{"compound": "Bi₂GeTe₄", "space_group": "R-3m", "method": "r2SCAN+D4", "E_exfol [meV/Å^2]": 15.4, "non-dispersion part of the exfoliation energy [meV/Å^2]": 4.69}
{"compound": "Ta₃Se", "space_group": "P4/ncc", "method": "r2SCAN+rVV10", "E_exfol [meV/Å^2]": 26.9}